Simulation summary

According to r2SCAN, Ce2 La1 Li3 S6 in C2/m, monoclinic has an effective electron mass along c* of 0.67 mₑ, an electron m* (∥ a) of 0.96 mₑ and a conduction-band effective mass along b of 0.96 mₑ. At the r2SCAN+rVV10 level, Er1 I1 S1 in Pmmn, orthorhombic shows an electron m* (∥ a) of 0.46 mₑ, a conduction-band effective mass along b of 1.2 mₑ and an electron mass parallel to the c-axis of 1.9 mₑ. According to r2SCAN+rVV10, Al1 Ga1 Mg1 Te4 in I-4, tetragonal has an ab-plane effective electron mass of 0.40 mₑ and an electron mass parallel to the c-axis of 0.34 mₑ. According to r2SCAN+rVV10, PtN2Se2 in C2/m has an electron m* (∥ a) of 0.43 mₑ, a conduction-band effective mass along b of 0.45 mₑ and an effective electron mass along c* of 7.3 mₑ. At the r2SCAN+U level, V3W(PO4)6 in P1 shows an effective electron mass at 17° to the [1−1−1] direction of 20 mₑ, an effective electron mass at 16° to the [110] direction of 22 mₑ and a m_e* at 22° from the ab-plane normal of 33 mₑ. According to r2SCAN+rVV10, As2 Cu3 Rb3 in R-3m, rhombohedral has an ab-plane effective electron mass of 0.41 mₑ and an electron mass parallel to the c-axis of 0.53 mₑ. According to r2SCAN, Ag1 F6 Ru1 Zn1 in P-31c, trigonal has an ab-plane effective electron mass of 7.8 mₑ. At the r2SCAN+rVV10 level, C12H20N12Na2NiO18 in P-1 shows an electron m* (∥ a) of 17 mₑ. According to r2SCAN+rVV10, Ag1 Br6 Ir1 K2 in R-3, rhombohedral has an ab-plane effective electron mass of 0.72 mₑ and an electron mass parallel to the c-axis of 0.60 mₑ. According to r2SCAN+rVV10, Cl3 F1 Sn2 in C2/m, monoclinic has an electron effective mass along a direction 8° from [100] of 0.47 mₑ, a conduction-band effective mass along b of 0.59 mₑ and a m_e* at 8° from the ab-plane normal of 1.9 mₑ. According to r2SCAN, Ba3 O9 Sr1 Ta2 in P6₃/m, hexagonal has an ab-plane effective electron mass of 2.3 mₑ and an electron mass parallel to the c-axis of 1.6 mₑ. According to r2SCAN+rVV10, C₉H₈N₄ in P2₁, monoclinic has a conduction-band effective mass along b of 5.6 mₑ and a m_e* at 15° from the ab-plane normal of 12 mₑ.